[r2SCAN+rVV10] AuY₈Te₄Se₃ in R3̄m, #166: distance between the nearest yttrium and gold atoms = 2.82 Å, distance between the nearest yttrium and selenium atoms = 2.89 Å, distance between the nearest yttrium and tellurium atoms = 3.08 Å
[r²SCAN] Ru₃V₂Zr in P4/mmm, #123: distance between the nearest vanadium and ruthenium atoms = 2.50 Å, distance between the nearest zirconium and ruthenium atoms = 2.96 Å